First-principles data

We ran PBEsol with spin–orbit coupling on ω-Hf and found that its ωp (E ∥ a) is 3.9 eV and its c-axis plasma frequency is 3.5 eV.

When Pt2CuAl in P4/mmm is calculated with r2SCAN meta-GGA, the unscreened plasma energy ħω_pl is 4.4 eV, the rms Fermi velocity √⟨v_F²⟩ is 0.75 ×10⁶ m/s, the ħω_ln is 12 meV, the α²F(ω)/ω-weighted RMS phonon energy is 17 meV, the λ⟨(ħω)²⟩ is 48 meV² and the phonon energy at 50% of the integrated e-ph coupling strength λ is 10 meV.